Calculated properties

MnZrO3 (space group No. 161) by r²SCAN+U -> unit cell volume (hexagonal axes, 30 atoms) 366.6 Å³, volume per atom 12.22 Å³
V4PdSi5 (space group P4/mmm) by DFT (PBEsol) -> unit cell volume (Z = 1) 128.8 Å³
Mn2SiO4 (space group No. 121) by r2SCAN meta-GGA -> unit cell volume 187.7 Å³, number of atoms in the cell 14
Ra2EuWO6 (space group No. 225) by r2SCAN meta-GGA -> unit cell volume (Z = 4) 643.6 Å³